Calculated properties

r2SCAN predicts that YNiIr2B2 (No. 65) has a convex hull distance ΔE_hull of 27 meV/atom, a cohesion energy of 6.60 eV atom⁻¹, a DOS at the Fermi level of 0.30 per eV per atom, a Sommerfeld parameter γ from the bare DOS at E_F of 4.26 mJ/(mol K²), a density ρ of 12.19 g/cm^3 and a ΔH_f (incl. SOC) of -0.688 eV atom⁻¹.
r2SCAN+rVV10 gives ordered Sr0.5Ca0.5Cu (No. 160) a convex hull distance ΔE_hull of 13 meV/atom, a cohesion energy of 3.16 eV atom⁻¹, a DOS at the Fermi level of 0.52 per eV per atom, a Sommerfeld parameter γ from the bare DOS at E_F of 2.44 mJ/(mol K²) and a density ρ of 3.74 g/cm^3.
PBEsol+DMFT predicts that Ta3Ru (No. 223) has a Sommerfeld constant of 6.240 mJ/(mol K²).
r2SCAN predicts that BaAg3Zn2 (No. 63) has a convex hull distance ΔE_hull of 0.0 meV/atom, a cohesion energy of 2.49 eV atom⁻¹, a DOS at the Fermi level of 0.42 per eV per atom, a Sommerfeld parameter γ from the bare DOS at E_F of 6.00 mJ/(mol K²) and a density ρ of 7.48 g/cm^3.
harmonic phonons in HSE06 (as a correction to r2SCAN's) predicts that PbZrO4 (No. 13) (element: Zr) has an upper-to-lower edge frequency ratio of the lowest phonon band gap (HSE06, 1 if no gap) of 1, a vibrational zero-point energy (ZPE) with the HSE06 hybrid functional of 62.6 meV/atom, a vibrational contribution to the entropy at T = 298 K at the HSE06 level of 122.4 J/(mol K), an isochoric phonon heat capacity at 298 K (harmonic, HSE06 hybrid functional) of 117.6 J/(mol K), an average vibrational frequency of Zr (HSE06) of 217 cm⁻¹ and an average force constant of zirconium (HSE06) of 320 N/m.
r2SCAN predicts that TiFeSn (No. 62) has a convex hull distance ΔE_hull of 66 meV/atom, a cohesion energy of 4.38 eV atom⁻¹, a DOS at the Fermi level of 0.40 per eV per atom, a Sommerfeld parameter γ from the bare DOS at E_F of 2.79 mJ/(mol K²), a density ρ of 7.35 g/cm^3 and a ΔH_f (incl. SOC) of -0.179 eV atom⁻¹.
r2SCAN gives HoMn6Sn6 (No. 191) a 50 K vibrational entropy of 58 J/(mol K), a 100 K vibrational entropy of 183 J/(mol K), a 200 K vibrational entropy of 370 J/(mol K), a 298 K vibrational entropy of 493 J/(mol K), a 600 K vibrational entropy of 714 J/(mol K) and a 1000 K vibrational entropy of 879 J/(mol K).
r2SCAN+DMFT at 600 K with a fixed double counting predicts that L12 Ni3Pt (No. 221) has a magnetic-ion contribution to the states at the poorer edge of the DMFT gap (0 if there is no gap or a wide band sets it) of 0.00 % and an electronic heat capacity coefficient by DMFT of 29.6 mJ/(mol K²).
PBEsol+DMFT gives SrNiSi3 (No. 107) a Sommerfeld constant of 4.020 mJ/(mol K²).
r2SCAN gives LaAg8In3 (No. 156) a convex hull distance ΔE_hull of 91 meV/atom, a cohesion energy of 2.95 eV atom⁻¹, a DOS at the Fermi level of 0.27 per eV per atom, a Sommerfeld parameter γ from the bare DOS at E_F of 7.7 mJ/(mol K²) and a density ρ of 9.02 g/cm^3.
r2SCAN+rVV10 predicts that ordered BaSe0.2S0.8 (No. 71) has an isochoric heat capacity C_V at T = 50 K of 21.2 J/(mol K), an isochoric heat capacity C_V at T = 100 K of 37.6 J/(mol K), an isochoric heat capacity C_V at T = 200 K of 46.2 J/(mol K), an isochoric heat capacity C_V at T = 298 K of 48.2 J/(mol K), an isochoric heat capacity C_V at T = 600 K of 49.4 J/(mol K) and an isochoric heat capacity C_V at T = 1000 K of 49.8 J/(mol K).
r2SCAN+rVV10 gives Y7InSe5 (No. 63) a convex hull distance ΔE_hull of 0.0 meV/atom, a cohesion energy of 5.28 eV atom⁻¹, a DOS at the Fermi level of 0.57 per eV per atom, a Sommerfeld parameter γ from the bare DOS at E_F of 17.4 mJ/(mol K²) and a density ρ of 5.72 g/cm^3.